Computed values

Y3Cu2Si4 (C2/m)
functional: r2SCAN
unit cell volume: 336.4 Å³
number of formula units Z: 2

O2 Sb1 (I4₁/amd, #141)
functional: LAK
volume of the conventional unit cell (12 atoms): 186.6 Å³

C₁₄H₉I (Pnma, #62)
functional: vdW-DF3-opt1
cell volume (96 atoms): 1025 Å³

Ba1 Ga2 Mg4 Si1 (P4/mmm, #123)
functional: PET-MAD-S 1.6 (machine-learned potential)
cell volume (8 atoms): 191.6 Å³

B4 Re1 Sc1 (P6/mmm, #191)
functional: r2SCAN
unit-cell volume (Z = 1): 54.54 Å³

Cl1 Ga1 Te1 (P2₁/m, #11)
functional: r2SCAN+D3(BJ)
unit cell volume: 179.9 Å³
number of formula units Z: 2
volume per atom: 29.98 Å³

hcp Ta
functional: EAM (force field)
remark: doubtful: it relaxed to a cell whose proportions differ from the given one's by over 8%
conventional cell volume (2 atoms): 35.49 Å³

double perovskite Ba2NiMoO6 (Fm-3m)
functional: HSE06
unit cell volume: 520.0 Å³
number of atoms in the cell: 40

Au1 K1 Na2 O2 (Pnnm, #58)
functional: MACE-MPA-0 (machine-learned potential)
cell volume (Z = 2): 226.5 Å³

BaSrPtAl (R3m)
functional: r2SCAN+rVV10
conventional cell volume (hexagonal axes): 419.5 Å³
number of formula units Z: 3

As1 Ga4 Sb3 (P4̄3m, #215)
functional: PBEsol
unit-cell volume (8 atoms): 216.4 Å³

alpha-TiPt
functional: PBE
unit cell volume (Z = 2): 62.76 Å³

Na1 P1 Se1 Te1 (P3m1, #156)
functional: PBEsol
unit-cell volume (Z = 1): 123.6 Å³

Zn2SeTe (Pmn21)
functional: PBEsol+D3
cell volume: 200.5 Å³
number of formula units Z: 2

Ca1 Ge2 O2 Sr5 (I4/mmm, #139)
functional: PBEsol
volume of the unit cell: 484.2 Å³
number of atoms in the cell: 20

B3 Ba1 F2 N3 (P3̄, #147)
functional: r2SCAN+rVV10
unit-cell volume (Z = 2): 226.4 Å³